Simulation summary

With hybrid DFT (HSE06), we obtain for a F₆MgRa₂(100) slab (I4/mmm) (film 8.2 angstroms in thickness) a specific surface energy of 0.4 J/m2. Calculations on a Cu₃Po₄Ta(100) slab (P4̄3m) with DFT (r2SCAN) yield a specific surface energy of 0.4 J/m2. With DFT (r2SCAN), we obtain for a Te₄V₃(110) slab (C2/m) (Te termination above V and Te) a specific surface energy of 0.6 J/m2. Calculations on a Cd₆Pd(011) slab (Cmcm) with DFT (r2SCAN) yield a specific surface energy of 0.8 J/m2.